{"formula": "xenotime yttrium orthophosphate", "sg": "No. 141", "case": "substitutional hafnium impurity at the yttrium site (Hf_{Y})", "xc": "HSE06", "(+/0) thermodynamic transition level above the valence band edge [eV]": 5.85, "(+/0) thermodynamic transition level below the conduction band edge [eV]": 1.97, "(0/−) thermodynamic transition level above the valence band edge [eV]": 7.50, "(0/−) thermodynamic transition level below the conduction band edge [eV]": 0.33}
{"formula": "La6MoO12", "sg": "No. 148", "case": "native lanthanum interstitial (La_{i})", "xc": "r2SCAN with HSE06 band edges", "remark": "further charges may be stable", "(3+/2+) thermodynamic transition level above the valence band edge [eV]": 2.55, "(3+/2+) thermodynamic transition level below the conduction band edge [eV]": 1.17, "(2+/+) thermodynamic transition level above the valence band edge [eV]": 3.01, "(2+/+) thermodynamic transition level below the conduction band edge [eV]": 0.71}